First-principles data

[r2SCAN+rVV10] Mn12As3NTe6 in Cm: unit cell volume (44 atoms) = 1005 Å³, volume per atom = 22.84 Å³
[r2SCAN] LaAuIn in Imm2: unit cell volume = 311.3 Å³, number of atoms in the cell = 12, volume per atom = 25.94 Å³
[PBEsol] PdNiSn2 in P21/m: unit-cell volume (8 atoms) = 141.7 Å³, volume per atom = 17.72 Å³
[PBEsol] Ba2P in I4/mmm: volume of the unit cell = 403.3 Å³, number of formula units Z = 4
[LDA] SnSi2Ge3 in P3m1: unit cell volume = 271.7 Å³, number of formula units Z = 2, volume per atom = 22.64 Å³
[MACE-MPA-0 (machine-learned potential)] HfZrNb2O8 in P2/m: unit-cell volume = 130.5 Å³, number of atoms in the cell = 12
[r2SCAN+U] inverse spinel MgFe2O4 in P4122: volume of the unit cell (28 atoms) = 294.3 Å³
[PBEsol] Sr2LiAuO4 in P4/mmm: volume of the conventional unit cell (Z = 1) = 109.3 Å³
[BEEF-vdW] AlB2 in P6/mmm: unit-cell volume (Z = 1) = 25.58 Å³
[r2SCAN] Hf3VC4 in C2/m: cell volume V = 185.4 Å³, number of atoms in the cell = 16
[PBEsol] CsCuSnN2 in P-4m2: cell volume (Z = 1) = 97.86 Å³
[r2SCAN] La2CoN3 in Immm: cell volume = 177.2 Å³, number of atoms in the cell = 12
[LDA] ScTaO4 in P-4m2: volume of the conventional unit cell (6 atoms) = 60.29 Å³
[SevenNet-0 (machine-learned potential)] α-quartz GeO2 in P3221: unit-cell volume = 128.9 Å³, number of formula units Z = 3
[r2SCAN] ZrNb2SiC in Cmcm: volume of the conventional unit cell = 304.2 Å³, number of formula units Z = 4
[r2SCAN+D3(BJ)-ATM] PO2 in Im-3: unit-cell volume = 528.6 Å³, number of formula units Z = 12, volume per atom = 14.68 Å³
[rVV10] ZrHfSe4 in C2/m: unit cell volume = 310.7 Å³, number of formula units Z = 2
[r2SCAN+U] Mn2PuO6 in Pnnm: unit cell volume (18 atoms) = 221.8 Å³, volume per atom = 12.32 Å³
[PBE] LiRu2Tl in I4/mmm: unit cell volume = 126.7 Å³, number of atoms in the cell = 8, volume per atom = 15.84 Å³
[HSE06] InFeGaF6 in C2: volume of the unit cell = 303.6 Å³, number of atoms in the cell = 18, volume per atom = 16.87 Å³
[r2SCAN] HfZrN3 in C2/m: unit-cell volume (20 atoms) = 235.8 Å³
[optB88-vdW] Pd5Pb in R32: cell volume V (hexagonal axes) = 298.6 Å³, number of atoms in the cell = 18, volume per atom = 16.59 Å³
[r2SCAN+rVV10] RbCeTiS4 in P21/m: unit cell volume (Z = 2) = 385.4 Å³
[HSE06] Lu2AgF7 in C2/m: unit-cell volume = 250.4 Å³, number of formula units Z = 2
[optB88-vdW] Sn4As3 in R-3m: volume of the conventional unit cell (hexagonal axes) = 550.4 Å³, number of atoms in the cell = 21
[PET-OMat-S (machine-learned potential)] KHfCl3 in P63/mmc: cell volume V = 272.4 Å³, number of formula units Z = 2
[r2SCAN] PdCu2In in P4/mmm: volume of the conventional unit cell = 58.20 Å³, number of formula units Z = 1, volume per atom = 14.55 Å³
[r2SCAN] HfTiMoCu in P4mm: cell volume V (Z = 1) = 65.24 Å³, volume per atom = 16.31 Å³
[PBE] LaI3 in P63/m: volume of the conventional unit cell (8 atoms) = 331.1 Å³
[r2SCAN+rVV10] Cu(OH)Br in P21/c: volume of the conventional unit cell = 240.6 Å³, number of formula units Z = 4
[N12] LaPd4Zn in F-43m: conventional cell volume = 430.6 Å³, number of atoms in the cell = 24
[PET-MAD-S 1.6 (machine-learned potential)] CdHg3Te4 in P-43m: conventional cell volume = 283.7 Å³, number of formula units Z = 1, volume per atom = 35.47 Å³